- C14H16FeN2O6 (space group No. 14): r2SCAN+rVV10 in-plane hole effective mass 8.8 m_0, hole DOS mass mdh 5.3 m_0, effective density of states in the valence band at 300 K 3.1e+20 cm⁻³, energy separation to the next valence band of the same spin 0.00 eV, absolute energy difference between the majority- and minority-spin VBMs 1.19 eV